[r2SCAN+DMFT at 600 K with a fixed double counting] Co2Cu2H5Ni6 [P-3m1, no. 164], double counting: fixed, bands: r2scan, kelvin: 600: magnetic ions' share of the states at the poorer edge of the gap by DMFT, taken as 0 if there is no gap or a wide band sets it = 0.00 %
[r2SCAN+DMFT at 600 K with a fixed double counting] ordered Zr0.5Ti0.5Mn2 [R3m, no. 160], double counting: fixed, bands: r2scan, kelvin: 600: magnetic ions' share of the states at the poorer edge of the gap by DMFT, taken as 0 if there is no gap or a wide band sets it = 0.00 %
[PBEsol+DMFT at 600 K with U = 10 eV] MgMnO6Ti2 [R3, no. 146], u: 10.0, double counting: following, bands: pbesol, kelvin: 600: magnetic ions' share of the states at the poorer edge of the gap by DMFT, taken as 0 if there is no gap or a wide band sets it = 1 %
[PBEsol+DMFT at 600 K with a fixed double counting] InNiPd6 [Fm-3m, no. 225], double counting: fixed, kelvin: 600: magnetic ions' share of the states at the poorer edge of the gap by DMFT, taken as 0 if there is no gap or a wide band sets it = 0.00 %